{"formula": "Ag1 Co1 Ni1", "sg": "#44", "case": "at the lattice parameters of CoNiCu", "xc": "EAM (force field)", "lowest optical phonon at the zone centre (negative if imaginary) [cm⁻¹]": 161.4}
{"formula": "Ba4 Fe3 Ni1 O12", "sg": "#166", "xc": "r2SCAN+U", "density [g/cm³]": 6.23}
{"formula": "Cl6 Co1 K1 Mo1", "sg": "#5", "xc": "r2SCAN+U+rVV10", "electron density of states mass [m_e]": 21, "effective density of conduction states at 300 K [per cm³]": 2.5e+21, "distance to the next conduction band of its spin [eV]": 0.66, "distance to the conduction bottom of the other spin [eV]": 1.16, "hole mass [m_e]": 3.5, "hole density of states mass [m_e]": 2.1}
{"formula": "Ba1 O6 Po1 Te1", "sg": "#149", "xc": "r2SCAN meta-GGA", "nearest neighbours (Te–O) [Å]": 1.94, "nearest neighbours (Po–O) [Å]": 2.25, "nearest neighbours (Ba–O) [Å]": 2.73}
{"formula": "Ni5Pt3", "sg": "Cmmm", "xc": "r2SCAN meta-GGA", "resistivity times mean free path along worst axis [×10⁻¹⁶ Ω m²]": 6.61, "spin polarisation of current [%]": 23}
{"formula": "Cs4 H10 Mg3", "sg": "#64", "case": "Mg_i", "xc": "r2SCAN with HSE06 band edges", "remark": "further charges may be stable", "unpaired electrons (charge +2)": 0.00, "unpaired electrons (charge +1)": 1, "unpaired electrons (charge 0)": 0.00}
{"formula": "Ga1 Mo1 Nb1 Ti1", "sg": "#99", "xc": "r2SCAN meta-GGA", "reflectance (450 nm) [%]": 58, "reflectance (550 nm) [%]": 57, "reflectance (633 nm) [%]": 58, "reflectance (650 nm) [%]": 58}
{"formula": "SrTaON2", "sg": "C2/m", "xc": "r2SCAN meta-GGA", "bulk over shear modulus": 2.53, "longitudinal sound speed [km/s]": 5.39, "transverse sound speed [km/s]": 2.74, "mean sound speed [km/s]": 3.07, "Debye temperature [K]": 363, "minimum lattice thermal conductivity [W/(m K)]": 0.96}